Calculated properties

r2SCAN predicts that triclinic AgCdKSSe [No. 2] has a frequency of the lowest Γ-point optical mode (negative values denote imaginary frequencies) of 20.48 1/cm, a one-third of the trace of the high-frequency dielectric tensor of 4.690 and a mean long-wavelength refractive index of 2.166. r2SCAN predicts that orthorhombic magnesium nickel thorium nitride MgNiTh₂N₄ [No. 25] (sheared by +4.5% between the [001] and [100] axes) has a frequency of the lowest Γ-point optical mode (negative values denote imaginary frequencies) of 55.52 1/cm. GFN1-xTB (tight binding) gives hexagonal boron phosphide (BP) [No. 187] (-3% [11̄00] uniaxial strain) a frequency of the lowest Γ-point optical mode (negative values denote imaginary frequencies) of -280.1 1/cm. r2SCAN gives cubic molybdenum arsenide Mo₃As [No. 223] (lattice fixed to that of Nb₃As) a frequency of the lowest Γ-point optical mode (negative values denote imaginary frequencies) of 50.75 1/cm, a λep of 1.373 and an electronic mean free path at T = 300 K of 1.872 nm. r2SCAN predicts that rhombohedral AlAsGaSb [No. 160] (sheared by +1.5% between the [112̄0] and [0001] axes) has a frequency of the lowest Γ-point optical mode (negative values denote imaginary frequencies) of 42.40 1/cm. HISS gives L12 NbRh₃ (biaxially strained by -1% in the (111) plane) a frequency of the lowest Γ-point optical mode (negative values denote imaginary frequencies) of 153.8 1/cm. PBEsol predicts that trigonal magnesium cerium nickel phosphide MgCeNi₂P₂ [No. 164] has a frequency of the lowest Γ-point optical mode (negative values denote imaginary frequencies) of 80.60 1/cm. PET-MAD-S 1.6 (machine-learned potential) gives triclinic Ag₅Cd₂ intermetallic [No. 2] a frequency of the lowest Γ-point optical mode (negative values denote imaginary frequencies) of 71.38 1/cm. PBEsol gives Heusler Ru₂SiV (remark: not the ground state) a frequency of the lowest Γ-point optical mode (negative values denote imaginary frequencies) of 238.5 1/cm. r²SCAN+D4 gives tetragonal beryllium cadmium sulfide BeCd₄S₅ [No. 82] a frequency of the lowest Γ-point optical mode (negative values denote imaginary frequencies) of 62.48 1/cm, a one-third of the trace of the high-frequency dielectric tensor of 5.455, a mean long-wavelength refractive index of 2.336 and an optical birefringence (extraordinary minus ordinary) of 0.009. r2SCAN predicts that trigonal C₃Ge₂Si₃ [No. 156] (sheared by +4.5% between the [112̄0] and [11̄00] axes) has a frequency of the lowest Γ-point optical mode (negative values denote imaginary frequencies) of 70.69 1/cm. MACE-MPA-0 (machine-learned potential) predicts that trigonal yttrium gallium aluminum nitride Y₃GaAl₂N₆ [No. 156] has a frequency of the lowest Γ-point optical mode (negative values denote imaginary frequencies) of 32.70 1/cm. LDA predicts that TaW2Mo [F-43m] has a frequency of the lowest Γ-point optical mode (negative values denote imaginary frequencies) of 173.6 1/cm. EAM (force field) predicts that tetragonal Ni₃Pd intermetallic [No. 139] has a frequency of the lowest Γ-point optical mode (negative values denote imaginary frequencies) of 161.2 1/cm. PET-OMat-S (machine-learned potential) predicts that Na2UBr6 [Fm-3m] has a frequency of the lowest Γ-point optical mode (negative values denote imaginary frequencies) of -79.27 1/cm. r2SCAN predicts that chalcopyrite AgSe₂Tl (biaxially strained by -0.75% in the (100) plane) has a frequency of the lowest Γ-point optical mode (negative values denote imaginary frequencies) of 22.70 1/cm. PET-OMAD-S (machine-learned potential) gives tetragonal As₄GaNSb₄ [No. 82] (lattice fixed to that of In₄GaNAs₄) a frequency of the lowest Γ-point optical mode (negative values denote imaginary frequencies) of -30.34 1/cm. PBEsol gives tetragonal Ti₅WAu₂ intermetallic [No. 115] a frequency of the lowest Γ-point optical mode (negative values denote imaginary frequencies) of 92.74 1/cm, a ρab (phonon-limited, 300 K) of 39.44 μΩ cm, a phonon-limited resistivity along the c axis at 300 K of 82.54 μΩ cm, a λep of 0.496 and an electronic mean free path at T = 300 K of 4.134 nm. PET-OMat-S (machine-learned potential) gives trigonal sodium thorium arsenide Na₂ThAs₂ [No. 164] (biaxially strained by -1.2% in the (112̄0) plane) a frequency of the lowest Γ-point optical mode (negative values denote imaginary frequencies) of 101.8 1/cm. r2SCAN predicts that GaAlN2 [I-42d] (-2.25% biaxial strain in the (001) plane, other dimensions held) has a frequency of the lowest Γ-point optical mode (negative values denote imaginary frequencies) of 222.5 1/cm. PET-OMat-S (machine-learned potential) gives rhombohedral Mg₂STe₆Zn₅ [No. 160] a frequency of the lowest Γ-point optical mode (negative values denote imaginary frequencies) of 20.33 1/cm. HSE06 gives tetragonal Au₃Li intermetallic [No. 123] (lattice fixed to that of Au₃Zn) a frequency of the lowest Γ-point optical mode (negative values denote imaginary frequencies) of 57.89 1/cm. PBEsol predicts that cubic lithium tantalum ruthenium germanide LiTaRuGe [No. 216] has a frequency of the lowest Γ-point optical mode (negative values denote imaginary frequencies) of 175.9 1/cm, a one-third of the trace of the high-frequency dielectric tensor of 21.55, a mean long-wavelength refractive index of 4.642 and an optical birefringence (extraordinary minus ordinary) of 0.000. PET-OMAD-S (machine-learned potential) predicts that rhombohedral Al₃As₅Ga₄Sb₂ [No. 160] has a frequency of the lowest Γ-point optical mode (negative values denote imaginary frequencies) of 29.70 1/cm. MACE-MPA-0 (machine-learned potential) gives CsHO [Cmc21] (+3% biaxial strain in the (001) plane) a frequency of the lowest Γ-point optical mode (negative values denote imaginary frequencies) of 45.69 1/cm. HSE06 gives RuIrAu2 [I-4m2] a frequency of the lowest Γ-point optical mode (negative values denote imaginary frequencies) of 122.9 1/cm. r2SCAN gives cubic Cs₃FO₄Te [No. 215] a frequency of the lowest Γ-point optical mode (negative values denote imaginary frequencies) of 23.33 1/cm, a one-third of the trace of the high-frequency dielectric tensor of 2.458, a mean long-wavelength refractive index of 1.568 and an optical birefringence (extraordinary minus ordinary) of 0.000. GAM gives rhombohedral Hg₅Se₂Te₃ [No. 160] a frequency of the lowest Γ-point optical mode (negative values denote imaginary frequencies) of 14.96 1/cm. PBEsol gives C15 CaRh₂ a frequency of the lowest Γ-point optical mode (negative values denote imaginary frequencies) of 95.87 1/cm. PBEsol predicts that hexagonal scandium indium sulfide ScInS₂ [No. 194] (biaxially strained by -3% in the (0001) plane) has a frequency of the lowest Γ-point optical mode (negative values denote imaginary frequencies) of 36.84 1/cm. PET-OMat-S+D3(BJ) (machine-learned potential) gives tetragonal silver gallium aluminum oxide Ag₂GaAlO₄ [No. 82] a frequency of the lowest Γ-point optical mode (negative values denote imaginary frequencies) of 59.65 1/cm. PET-OMat-S (machine-learned potential) predicts that orthorhombic Hf₃TiPb₂ intermetallic [No. 42] has a frequency of the lowest Γ-point optical mode (negative values denote imaginary frequencies) of -38.88 1/cm.